DFT (r2SCAN) run on Pd9PtZn2 [P4/mmm, No. 123] finished: volume = 14.7 Å3/atom
evGW0@r2SCAN run on ordered Mg0.5Cd0.5O [I-42d, No. 122], at 12 GPa finished: theoretical minimum direct band gap = 3.281 eV
DFT (r2SCAN) run on HoPd3S4 [Pm-3n, No. 223] finished: absorption cross section per particle volume (C_abs/V) for a small sphere immersed in water, 400 to 700 nm = 14 μm²/μm³, absorption cross section per particle volume (C_abs/V) for a small sphere immersed in water, 700 to 1350 nm = 4.7 μm²/μm³
DFT (r2SCAN) run on Na3Cd2RuO6 [C2/m] finished: formation energy = -1.47 eV atom⁻¹
r2SCAN+rVV10 run on Ca4Bi2Sb [I-42d, No. 122] (remark: metallic, and in good metals electrons carry most of the heat) finished: bulk-to-shear modulus ratio = 2.09, longitudinal sound velocity vL = 3.51 km/s, transverse elastic wave velocity vt = 1.90 km/s, Debye-averaged speed of sound = 2.12 km/s, Debye characteristic temperature = 201 K, lower limit of lattice thermal conductivity = 0.41 W/(m·K)
DFT (r2SCAN) run on SrAgGa3 [I-4m2, No. 119] finished: unscreened free-carrier plasma energy ħω_p = 5.51 eV, lowest principal unscreened plasma frequency = 5.28 eV, lowest bulk plasmon energy = 12.95 eV, solar absorptance of an opaque sample = 40 %, daylight transmittance of a 10 nm film = 18 %, width of the hyperbolic frequency range = 0.00 eV
DFT (r2SCAN) run on rhodium sulphate [R-3, No. 148] finished: effective hole mass parallel to the ab plane = 14 m_e, c-axis hole mass mh,c = 22 m_e
DFT (r2SCAN) run on ordered Cs0.5Rb0.5NaCdO2 [C2, No. 5], -1.2% biaxial strain in the (001) plane finished: theoretical bandgap energy = 1.82 eV
r2SCAN+rVV10 run on Cs2Ce2ZrSe6 [C2/m, No. 12] finished: dNN(Zr–Se) = 2.73 Å, dNN(Ce–Se) = 2.97 Å, dNN(Cs–Se) = 3.57 Å
DFT (r2SCAN) run on Hf3TaN [Pmn2_1, No. 31] finished: Hf 5d contribution to N(EF) in states per eV per Hf atom = 0.58, Ta 5d contribution to N(EF) in states per eV per Ta atom = 0.85, N 2p contribution to N(EF) in states per eV per N atom = 0.049
DFT (r2SCAN) run on pyrochlore praseodymium stannate finished: bulk-to-shear modulus ratio = 1.93, longitudinal sound velocity vL = 6.61 km/s, transverse elastic wave velocity vt = 3.65 km/s, Debye-averaged speed of sound = 4.07 km/s, Debye characteristic temperature = 505 K, lower limit of lattice thermal conductivity = 1.3 W/(m·K)
DFT (r2SCAN) run on ordered CaAu3Ge0.5Si0.5 [Pmmn, No. 59] finished: number of 3p electrons per silicon atom in filled states = 3.3, normalized first moment of the occupied Si 3p projected density of states about EF = -4.18 eV
r2SCAN with HSE06 band edges run on ordered Mg0.25Cd0.5Zn0.25O [Imma, No. 74], lithium on the magnesium site, in the growth that favours it most finished: defect formation energy at the valence band maximum (q = +1) = 1.61 eV, defect formation energy at the valence band maximum (q = 0) = 1.58 eV, defect formation energy at the valence band maximum (q = -1) = 1.62 eV
r2SCAN+rVV10 run on Ba2Sr4Bi3O2 [I4/mmm, No. 139] finished: formation energy = -1.79 eV atom⁻¹
hybrid DFT (HSE06) run on amorphous Al0.63Si0.37OxNy (N/(N+O) = 0.37) (remark: a learned potential made the glass) finished: theoretical band gap including tail states = 4.234 eV
DFT (r2SCAN) run on Y4Ru3 [I-43m] (remark: metallic, and in good metals electrons carry most of the heat) finished: bulk-to-shear modulus ratio = 2.39, longitudinal sound velocity vL = 4.64 km/s, transverse elastic wave velocity vt = 2.40 km/s, Debye-averaged speed of sound = 2.69 km/s, Debye characteristic temperature = 287 K, lower limit of lattice thermal conductivity = 0.67 W/(m·K)
r2SCAN+rVV10 run on Na3P3O9·6H2O [P-1, No. 2] finished: effective mass of holes at 8° to the b-axis = 32 m_e
r2SCAN with the coupling to phonons run on Sr2Ho3Se6 [C2/m, No. 12] finished: linear specific heat coefficient at the r2SCAN level = 7.88 mJ/(mol K²)
DFT (r2SCAN) run on Na3HfV2S6 [C2/m, No. 12] finished: mean-field critical temperature = 372 K, Curie-Weiss temperature θCW = 301 K
DFT (r2SCAN) run on Co2Al [P4/mmm, No. 123] finished: total magnetic moment per atom = 0.83 μB/atom
DFT (r2SCAN) run on Sc3AgAl3Si2 [P-62m], (10-10) surface, ending in Sc over Si finished: isotropic surface stress f (tensile positive) = 1.4 N/m
hybrid DFT (HSE06) run on lanthanum orthotantalate [I4_1/a, No. 88] finished: theoretical bandgap energy = 6.41 eV
DFT (r2SCAN) run on Ti2AuB2 [Cmmm, No. 65] finished: bulk modulus B = 203 GPa
r2SCAN+rVV10 run on RbCl(100) covered by rhombohedral GeTe(11-20) finished: work of interfacial separation = 0.196 J m-2, shortest nearest-neighbour distance across the interface = 3.47 Å, dipole-induced potential shift at the interface = 0.184 eV